Within DFT-HSE06, the Vac<sub>O</sub> defect in As2 O1 Sr4 (I4/mmm) (remark: further charges may be stable) is found to have a trap level E<sub>t</sub> − E<sub>v</sub> (2+/+) of 0.10 eV, a trap depth E<sub>c</sub> − E<sub>t</sub> (2+/+) of 1.73 eV, a trap level E<sub>t</sub> − E<sub>v</sub> (+/0) of 1.53 eV and a donor ionization energy (+/0) of 0.30 eV.
The Al<sub>Hf</sub> defect in Cu2 Hf1 Te3 (C2/m) was studied in DFT-HSE06, where its acceptor ionization energy (0/-) equals 0.02 eV and its trap depth E<sub>c</sub> − E<sub>t</sub> (0/-) equals 0.53 eV.
The C<sub>O</sub> defect in zinc oxysulfate (P2<sub>1</sub>/m) (at (0.63, 0.25, 0.26) on a 2e lattice site) was studied in DFT-HSE06, where its trap level E<sub>t</sub> − E<sub>v</sub> (-/2-) equals 4.29 eV and its trap depth E<sub>c</sub> − E<sub>t</sub> (-/2-) equals 1.33 eV.
Within DFT-HSE06, the H<sub>i</sub> defect in chalcopyrite copper aluminum disulfide (I-42d) is found to have a trap level E<sub>t</sub> − E<sub>v</sub> (+/-) of 1.30 eV and a trap depth E<sub>c</sub> − E<sub>t</sub> (+/-) of 1.85 eV.